Computed values

HSE gives Ca3PCl3 [Pm-3m] a calculated minimum direct band gap of 2.75 eV.